Calculations on triclinic Cr2F9 [P1] (element: Li) with r²SCAN+U yield an average voltage V_ave on Li uptake of 6.32 V and a Li insertion capacity of 95 mAh/g.
Calculations on triclinic VO(AsO4) [P1] (element: Li) with r²SCAN+U yield an average voltage V_ave on Li uptake of 3.82 V and a Li insertion capacity of 64 mAh/g.
Calculations on rhombohedral NiMoF6 [R-3] (element: Li) with r²SCAN+U yield an average voltage V_ave on Li uptake of 3.71 V and a Li insertion capacity of 97 mAh/g.
With r²SCAN+U, we obtain for triclinic Mn2CrO6 [P1] (element: Li) an average voltage V_ave on Li uptake of 3.85 V and a Li insertion capacity of 51 mAh/g.